Formula	Space group	Functional	Net magnetic moment [μB/formula unit]
tetragonal CsO$_2$	-	revPBE	1.00
BO$_3$Y	Pnma, no. 62	PBE	0.00
Cu$_5$LuS$_4$	P2/c, no. 13	HSE06	0.00
CsCl-type CoSi	Pm-3m	r2SCAN	0.9